* amorphous HfSiO4, interstitial Pt, mean over sites: HSE06 (remark: this method missed its lab check; a learned potential made the glass; often inside a band) unrelaxed charge transition level from E$_{VBM}$, +2 → +3 in the +2 geometry -0.71 eV, vertical transition level (+2 → +3), depth below the conduction band minimum 6.66 eV